Simulation summary

The (110) surface plane of Na2NbO2(AsO4) (space group C2/c) (terminated by 2 O over Na, from the bulk band edges) was studied in HSE, where its CBM depth below vacuum equals 3.29 eV. Within r²SCAN, a MgZrNi2Bi2(110) slab (space group I-42d) (terminated by MgZrNi2Bi2 over MgZrNi2Bi2, from the bulk band edges) is found to have a CBM depth below vacuum of 3.60 eV. a Sr3LaP3(100) slab (space group P213) (terminated by half a plane of P over SrLa, from the bulk band edges) was studied in HSE, where its CBM depth below vacuum equals 1.95 eV. a GaSb-I(110) slab (terminated by GaSb over GaSb, from the bulk band edges) was studied in r2SCAN+rVV10, where its CBM depth below vacuum equals 4.14 eV. As measured, the (110) surface of GaSb (F-43m) has a surface electron affinity of 4.06 eV (single crystal, (110) face, photoelectric threshold minus gap). a Ta4Rh5Sb5(312) slab (space group I-4) (terminated by Ta2RhSb3 (out of Ta4Rh3Sb4) over Rh (out of RhSb) and Rh, from the bulk band edges) was studied in r²SCAN, where its CBM depth below vacuum equals 3.78 eV. Within r²SCAN, a CaGe4O9(001) slab (space group C2) (terminated by O over Ge, from the bulk band edges) is found to have a CBM depth below vacuum of 4.19 eV. Within r²SCAN, the (110) surface of KInP2O7 (space group P21/c) (ending in O over half a plane of K2O2 and K, from the bulk band edges) is found to have a CBM depth below vacuum of 2.34 eV. The neutral point defect S_Se (site 3 of 4) in a sheet of Sn3GeS4Se4 (supercell size: 36 atoms) was studied in GGA-PBEsol, where its CBM depth below vacuum equals 5.47 eV. Within r²SCAN, the (100) surface of MgB2O4 (space group C2/c) (ending in B over 2 O, from the bulk band edges) is found to have a CBM depth below vacuum of -0.58 eV. an orthorhombic LaGaO3(001) slab (terminated by 2 O over O, from the bulk band edges) was studied in HSE, where its CBM depth below vacuum equals 1.79 eV. The (010) surface of M-YTaO4 (space group C2/c) (ending in 2 O over Y, from the bulk band edges) was studied in r²SCAN, where its CBM depth below vacuum equals 3.18 eV. Within r2SCAN+rVV10, a KSbS2(110) slab (space group C2/c) (terminated by K over S, from the bulk band edges) is found to have a CBM depth below vacuum of 2.16 eV. a columbite-type NiV2O6(010) slab (terminated by 2 O over 4 O, from the bulk band edges) was studied in r2SCAN+U, where its CBM depth below vacuum equals 6.08 eV. Within r²SCAN, the (010) surface of CuVO3 (space group Cm) (6.3 Å film) is found to have a CBM depth below vacuum of 4.62 eV. Within HSE, a SnVO4(110) slab (space group Cmmm) (terminated by O over V, from the bulk band edges) is found to have a CBM depth below vacuum of 5.24 eV. a LiPdGaF6(10-10) slab (space group P-31c) (terminated by LiF2 (out of LiGaF4) over GaF2 (out of LiGaF4) and Pd2F4, from the bulk band edges) was studied in r²SCAN, where its CBM depth below vacuum equals 5.50 eV.